DFT (PBEsol) run on hexagonal Li₁₀N₃Br (P-6m2), +2% isotropic strain within the (0001) plane finished: V/N = 13.3 Å³/atom
r2SCAN meta-GGA run on orthorhombic Pt₂MgCa₂ (Immm) finished: mean Ca Bader volume = 14.2 Å^3, mean Mg Bader volume = 8.7 Å^3, mean Pt Bader volume = 36.3 Å^3
r2SCAN meta-GGA run on tetragonal PtCaGeSi₂ (I4mm), (100) slab, 10.7 Å thick film finished: average nearest-neighbor distance = 2.541 angstrom, geometric slab thickness excluding atomic radii = 8.720 angstrom, shortest nearest-neighbor distance = 2.300 angstrom
r2SCAN+rVV10 with HSE06 band edges run on Pd (111) in contact with ZnAl₂O₄ (001) (spinel type) finished: Φ_Bn = 3.23 eV
r2SCAN meta-GGA run on cubic ZnRhMgSc (F-43m) finished: V/N = 16.5 Å³/atom
DFT-LDA run on CoBi (P63/mmc) finished: V/N = 17.4 Å³/atom
DFT (PBEsol) run on ZnSiO₃ ilmenite, point defect Ag_Zn, substitution level 1/8 finished: theoretical maximum bandgap in the neighbourhood of the Fermi energy = 2.630 eV, theoretical HOMO-LUMO energy gap ΔE_HL = 0.000 eV
r2SCAN meta-GGA run on monoclinic InRuSc₄ (C2/c) finished: main component V_zz of the EFG tensor at Ru = 13.3 ×10²¹ V/m², EFG asymmetry parameter η at the Ru site = 0.88, Ru NQCC (absolute value) = 148 MHz, frequency of the uppermost Ru NQR line = 39.9 MHz, main component V_zz of the EFG tensor at In = 9.10 ×10²¹ V/m², EFG asymmetry parameter η at the In site = 0.48
r2SCAN meta-GGA run on cubic Co₂LaSr₃H₁₂ (Pn-3m) finished: E_form = -0.57 eV atom⁻¹
r2SCAN+rVV10 run on tetragonal Pb₂IBrF₂ (P4mm) finished: m_e* (DOS) = 0.39 mₑ, N_C (300 K) = 6e+18 cm^-3, energy distance from the lowest conduction band to the next = 1.62 eV, hole effective mass m_h* = 1.1 mₑ, hole DOS mass m_dh = 1.2 mₑ, effective density of states for holes at T = 300 K = 3.1e+19 cm^-3
r2SCAN meta-GGA run on hexagonal Al₃Hf₄C₆ (P6₃/mmc) finished: T_lum (film thickness 10 nm) = 47 %, bandwidth of hyperbolic dispersion = 0.63 eV, mean imaginary part of the interband dielectric function from 800 to 2500 nm = 7.8
r2SCAN meta-GGA run on rhombohedral VCu₃Te₃S (R3m), at T = 600 K finished: 50% thermal conductivity accumulation frequency = 35 1/cm, 90% thermal conductivity accumulation frequency = 62 1/cm
r2SCAN meta-GGA run on orthorhombic TaMgBaN₃ (Cmcm) finished: first-order pressure coefficient of the electronic gap = -3.8 meV/GPa, theoretical ∂E_g/∂(ln V) = 0.50 eV, theoretical derivative of the smallest direct gap with respect to ln V = 0.44 eV, hydrostatic bulk modulus = 130 GPa
r2SCAN meta-GGA run on tetragonal SnIr₄SrP₂ (P4/mmm) finished: mean imaginary part of the interband dielectric function from 800 to 2500 nm = 23
HSE06 hybrid DFT run on triclinic BeMgCsBr₅ (P1) finished: density = 3.291 g cm⁻³, average nearest-neighbor distance = 2.449 angstrom, a = 6.043 angstrom, b = 6.466 angstrom, c-axis lattice parameter = 8.284 angstrom, first-shell ⟨d⟩ at the Br site = 2.240 angstrom
r2SCAN meta-GGA run on orthorhombic Cu₂Rh₂La₃Ge₄ (Immm) finished: ε_2 at 3 eV excluding the intraband (Drude) term = 11, ε_2 at 5 eV excluding the intraband (Drude) term = 8.3
r2SCAN meta-GGA run on monoclinic BaSbO₃ (C2/m) finished: electron m* at 5° relative to the c axis = 0.27 mₑ, electron mass in a direction 5° away from the perpendicular to the b–c plane = 0.30 mₑ, effective mass of electrons along the crystallographic b axis = 0.32 mₑ
MACE-MPA-0 (machine-learned potential) run on trigonal Al₂Ta₃ZrC₂ (P3m1), (11-20) slab, 6.2 Å thick film finished: surface energy = 2.38 J m⁻²
HISS run on TiZn2Sb (P4/mmm) finished: theoretical electronic band gap = 0.00 eV
r2SCAN+rVV10 run on monoclinic PuY₂K₂S₆ (C2/m) finished: m(Pu) = 3.98 μB
HSE06 hybrid DFT run on NaCa3SbO6 (R-3c) finished: theoretical E_g (direct) = 5.40 eV
r2SCAN meta-GGA run on LiAgAl2S4 (I-4) (remark: without LO-TO splitting) finished: highest Γ-point phonon frequency = 441 1/cm
r2SCAN+rVV10 with HSE06 band edges run on trigonal In₂Mg₂Se₅ (P-3m1), point defect V_Se, Wyck. 1a, frac. coords. 0 0 0, most defect-favoring growth limit (remark: further charges may be stable) finished: formation energy ΔE_f with the Fermi level at the center of the bandgap = 0.37 eV
optB88-vdW run on cubic YbP (Fm-3m) finished: aggregate shear modulus = 40.6 GPa, isotropic Young's modulus = 102 GPa, effective isotropic Poisson ratio = 0.256, second-order elastic constant C11 = 174 GPa, second-order elastic constant C12 = 17.5 GPa, second-order elastic constant C13 = 17.5 GPa [lab value: C11 = 270.3 GPa (NaCl structure, single crystal, Brillouin scattering), C12 = 150.4 GPa (NaCl structure, single crystal, Brillouin scattering)]